First-principles data

cubic Cs₂PoF₆ [Fm3̄m] was studied in r2SCAN meta-GGA, where its volume of the unit cell equals 826.2 Å³, its number of atoms in the cell equals 36 and its volume per atom equals 22.95 Å³.
antiperovskite Co3MgC [Pm-3m] was studied in HSEsol (remark: doubtful), where its volume of the conventional unit cell (Z = 1) equals 54.37 Å³ and its volume per atom equals 10.87 Å³.
Within HSE06 hybrid DFT, trigonal barium aluminum lead hydride BaAlPbH [P3m1] is found to have a unit cell volume (4 atoms) of 100.1 Å³ and a volume per atom of 25.03 Å³.
Within HSE06+D3, monoclinic Ag₂HgSiSe₃S [Cm] is found to have a volume of the conventional unit cell (Z = 2) of 380.3 Å³.
Within r2SCAN meta-GGA, Y4C7 [P21/c] is found to have a volume of the unit cell (Z = 2) of 318.8 Å³.
Within r2SCAN meta-GGA, rhombohedral ordered Mg₀.₅Zn₀.₅O [R3̄m] is found to have a unit cell volume (hexagonal axes, 12 atoms) of 113.9 Å³ and a volume per atom of 9.490 Å³.
Within GGA-PBEsol, monoclinic Sc₂InBN₄ [P2/m] is found to have a cell volume V (8 atoms) of 100.9 Å³ and a volume per atom of 12.61 Å³.
tetragonal calcium magnesium gold silicide CaMgAu₂Si [I4̄m2] was studied in MACE-MPA-0 (machine-learned potential), where its volume of the unit cell equals 208.7 Å³ and its number of atoms in the cell equals 10.